Simulation summary

Calculations on Sr₂NpVO₆ (strontium neptunium vanadium oxide) (P2₁/c) with r²SCAN+U yield an on-site magnetic moment m_Np of 1.89 μB and an on-site magnetic moment m_V of 1.46 μB.
Calculations on CoSnF₄ (cobalt tin fluoride) (P1̄) with r²SCAN+U yield an energy above the hull (EAH) of 24 meV per atom, a density of 5.08 g/cm³ and an E_form (SOC) of -2.362 eV atom⁻¹.
With r²SCAN+U, we obtain for VWO₄ (vanadium tungsten oxide) (I4₁md) a ΔEf of -2.3 eV atom⁻¹.
Calculations on La₂Ni₃AgAs₄ (lanthanum nickel silver arsenide) (P4̄m2) with r²SCAN yield a CIE L* of 74, a CIE 1976 a* coordinate of -3, a CIELAB b* of 4 and a C* of 5.
Calculations on InCrWO₆ (indium chromium tungsten oxide) (P3̄1c) with r²SCAN+U yield an energy above the hull (EAH) of 10 meV per atom and a density of 7.25 g/cm³.
With GGA-PBEsol, we obtain for NbRuBi intermetallic (F4̄3m) a lowest q = 0 optical phonon frequency ν_opt (minus sign if imaginary) of 163.2 cm-1, a mean high-frequency relative permittivity of 24.98, a mean long-wavelength refractive index of 4.998 and an optical anisotropy Δn (ne − no) of 0.000.
Calculations on Mg6GeO8 (Fm-3m) with r²SCAN yield a vibrational Helmholtz energy A_vib at 50 K of 76 meV per atom, a vibrational Helmholtz energy A_vib at 100 K of 76 meV per atom, a vibrational Helmholtz energy A_vib at 200 K of 71 meV per atom, a vibrational Helmholtz energy A_vib at 298 K of 60 meV per atom, a vibrational Helmholtz energy A_vib at 600 K of -7 meV per atom and a vibrational Helmholtz energy A_vib at 1000 K of -151 meV per atom.
Calculations on Fe on Ta's site in Ta9VO25 (I-4) (site 8g at 0.12 0.68 1.0) with r²SCAN with HSE06 band edges (remark: further charges may be stable) yield a (-/0) thermodynamic transition level above the valence band edge of 1.22 eV, a (-/0) thermodynamic transition level below the conduction band edge of 2.83 eV, a (2-/-) thermodynamic transition level above the valence band edge of 1.56 eV and a (2-/-) thermodynamic transition level below the conduction band edge of 2.49 eV.
With r²SCAN, we obtain for PdNbO₄ (palladium niobium oxide) (C2/c) a density of 5.75 g/cm³, a crystal binding energy relative to isolated atoms of 5.48 eV atom⁻¹ and a density of states at the Fermi level of 0.105 per eV per atom.
With r²SCAN+rVV10, we obtain for C₅H₁₀BrN₃O (P1̄) an elastic stiffness constant C45 of 0.4 GPa, an elastic stiffness constant C46 of 0.3 GPa and an elastic stiffness constant C56 of -0.2 GPa.
Calculations on Cu₂Au₈Ga intermetallic (C2/m) with r²SCAN yield a reflectance at 450 nm of 50 %, a reflectance at 550 nm of 64 %, a reflectance at 633 nm of 75 % and a reflectance at 650 nm of 77 %.
With r²SCAN, we obtain for Ca₃Zn₈Sn₃ intermetallic (Immm) a worst-axis resistivity scaling figure of merit ρ0 × λ of 29.1 ×10⁻¹⁶ Ω m².
With r²SCAN, we obtain for Ba₂MgCu₃As₄ (barium magnesium copper arsenide) (P4̄m2) a B0 of 67 GPa.
With r²SCAN, we obtain for a (0 0 1)-oriented surface of Ir₂NiSi (iridium nickel silicide) (I4/mcm) (outermost layer 2 Ir, subsurface NiSi) a work function φ of 5.2 eV.
With r²SCAN, we obtain for TmFePd₆ intermetallic (Fm3̄m) a density of 11.55 g/cm³, an E_compound − E_competing phases of 43 meV per atom and a density of states at the Fermi level of 0.44 per eV per atom.
With r²SCAN+rVV10, we obtain for Cd₃SeTe₂ (Cc) a magnetization M of 0.0 μB per atom.
With r²SCAN, we obtain for copper(II) tantalate (P4̄2₁m) a ΔEf of -2.6 eV atom⁻¹.
With r²SCAN+D3(BJ)-ATM, we obtain for carbon on the nitrogen site (CN) (next to 6 Y) in YScN₂ (yttrium scandium nitride) (P3̄m1) (1 of 24 replaced) (remark: doubtful: the moment doesn't fit the electron count, so bands are partly filled on this k-mesh) a M_tot per cell of 0.622 μB and a maximum site-projected spin moment of 0.370 μB.
Calculations on FrKTe₅ (francium potassium telluride) (Cm) with r²SCAN+rVV10 shifted to the HSE06 gap yield a refractive index in the long-wavelength limit of 3.32, a clamped-ion dielectric permittivity ε(∞) of 11.1, a real refractive index (589 nm) of 3.99, a long-wavelength Δn of 0.611, a birefringence (λ = 589 nm) of 2.784 and an E_onset (direct absorption, α = 1/μm) of 1.28 eV.
Calculations on magnesium on the dysprosium site (MgDy) in Dy₂ZnS₄ (dysprosium zinc sulfide) (Pnma) (crystallographic site 4a located at 0, 0, 0) with r²SCAN with HSE06 band edges (remark: 4f levels left out) yield a (0/3+) thermodynamic transition level above the valence band edge of 0.30 eV, a (0/3+) thermodynamic transition level below the conduction band edge of 3.03 eV, a (-/0) thermodynamic transition level above the valence band edge of 0.43 eV and a (-/0) thermodynamic transition level below the conduction band edge of 2.89 eV.
Calculations on AgAsRb₂S₄ (P1̄) with r²SCAN+rVV10 yield a mean atomic volume of 27 Å³/atom.
With r²SCAN+rVV10, we obtain for GeMg₄Se₆ (Cc) a number of electrons in occupied 4s states per Ge atom of 1.2, a VBM-referenced center of mass of the occupied Ge 4s partial DOS of -9.60 eV, a number of electrons in occupied 4p states per Ge atom of 2.4, a number of electrons in occupied 4p states per Se atom of 5.1 and a VBM-referenced center of mass of the occupied Se 4p partial DOS of -2.03 eV.
Calculations on Fe₂AlSi (iron aluminum silicide) (P4/mmm) with r²SCAN yield a reflectance at 450 nm of 41 %, a reflectance at 550 nm of 50 %, a reflectance at 633 nm of 46 % and a reflectance at 650 nm of 45 %.
Calculations on the cubic Mo(111)/cubic Au(111) interface with r²SCAN+rVV10 yield a work of interfacial separation of 3.42 J/m2, a shortest distance across the interface of 2.71 Å and a work function of Mo minus that of Au of -1.26 eV.
With r²SCAN shifted to the HSE06 gap, we obtain for BEuO₁₂S₃ (C2/c) a refractive index in the long-wavelength limit of 1.66, a clamped-ion dielectric permittivity ε(∞) of 2.74, a real refractive index (589 nm) of 1.74, a long-wavelength Δn of 0.069, a birefringence (λ = 589 nm) of 0.126 and an E_onset (direct absorption, α = 1/μm) of 2.74 eV.
Calculations on a native indium interstitial (Inᵢ) in InO₁₂P₂STa (Cc) with r²SCAN with HSE06 band edges (remark: further charges may be stable) yield a zero-phonon line for electron capture in charge state +3 of 3.32 eV, a Franck–Condon shift for electron capture at charge +3 of 2.00 eV, an average phonon energy ⟨ħω⟩ for electron trapping at a defect of charge +3 of 43 meV, a configuration-coordinate crossing-point barrier for electron capture by the +3 charge state of 0.22 eV, a PL peak position for radiative electron capture by the +3 charge state of 1.32 eV and a PL FWHM (300 K, electron capture, initial charge +3) of 0.84 eV.
With r²SCAN+rVV10, we obtain for the cubic LaBi(100)/tetragonal ZrAl₃(001) interface a work of interfacial separation of 1.31 J/m2, a shortest distance across the interface of 2.72 Å and a work function of LaBi minus that of ZrAl₃ of -0.53 eV.
Calculations on ZrIrSn (P-62c) with r²SCAN yield an imaginary dielectric function ε2 (interband only) at 3 eV of 18 and an imaginary dielectric function ε2 (interband only) at 5 eV of 12.
With r²SCAN, we obtain for Ca₂GeMg₂Si (P6̄m2) a CIE L* of 81, a CIE 1976 a* coordinate of -1, a CIELAB b* of 6 and a C* of 6.
Calculations on AsCsN₂Zn₄ (P4/mmm) with PET-OMat-S (machine-learned potential) yield a c11 of 131.8 GPa, a c12 of 24.70 GPa, a c13 of 22.04 GPa, a c33 of 71.61 GPa and a c44 of -3.25 GPa.
Calculations on CdCu₄S₄Se₄Si₂Zn (P1) with r²SCAN yield a mh* (harmonic average over directions) of 0.480 mₑ and a Cu₂ZnSiS₂Se₂–Cu₂CdSiS₂Se₂ mixing energy (C2 endmembers as reference) of 5.513 meV per atom.
Calculations on KTlS (potassium thallium sulfide) (P2₁/m) with r²SCAN+rVV10 yield an electron effective mass me* along the b direction of 0.34 mₑ, an effective electron mass at 13° to the a* axis of 0.48 mₑ and an effective mass of electrons at an angle of 13° to the crystallographic c axis of 0.65 mₑ.